First-principles data

- Rb2GeSi3O9 [P63/m]: r2SCAN meta-GGA root mean square atomic displacement (Rb, ∥ c, 298 K) 0.105 Å, root mean square atomic displacement (Rb, ⊥ c, 298 K) 0.108 Å, root mean square atomic displacement (Ge, ∥ c, 298 K) 0.054 Å, root mean square atomic displacement (Ge, ⊥ c, 298 K) 0.064 Å, root mean square atomic displacement (Si, ∥ c, 298 K) 0.064 Å, root mean square atomic displacement (Si, ⊥ c, 298 K) 0.062 Å